At the r2SCAN meta-GGA level, mooihoekite Fe₉Cu₉S₁₆ shows a Cu 3d electron count per atom (filled states) of 9.7, a copper 3d band centre (filled states only, Fermi level at zero) of -2.57 eV, a Fe 3d electron count per atom (filled states) of 6.4, an iron 3d band centre (filled states only, Fermi level at zero) of -3.87 eV, a S 3p electron count per atom (filled states) of 4.9 and a sulfur 3p band centre (filled states only, Fermi level at zero) of -4.53 eV.

At the r2SCAN meta-GGA level, NpBaCsO₄ in I4mm shows a convex hull distance ΔE_hull of 22 meV per atom, a cohesive energy of 5.60 eV per atom, a mass per unit volume of 6.91 g cm⁻³ and a formation enthalpy with spin-orbit coupling of -2.989 eV per atom.

At the r2SCAN meta-GGA level, BaRh2P2 in C2/c shows a worst-axis resistivity scaling figure of merit ρ_0 × λ of 49.3 ×10⁻¹⁶ Ω m².

At the r2SCAN meta-GGA level, Al₄Pt₃PdBa₂ in P4̄m2 shows a worst-axis resistivity scaling figure of merit ρ_0 × λ of 39.6 ×10⁻¹⁶ Ω m².